Calculated properties

When Ba1 Cd1 Co2 O5 (P4mm) is calculated with r²SCAN+U, the volumetric mass density is 6.69 g/cc and the total DOS at the Fermi energy is 0.27 per eV per atom.
When Sn1 Ti1 Zr1 (P63/mmc) is calculated with r²SCAN, the volumetric mass density is 7.13 g/cc, the energy relative to the most stable decomposition products is 50 meV atom⁻¹, the cohesive energy per atom is 5.03 eV per atom and the total DOS at the Fermi energy is 0.24 per eV per atom.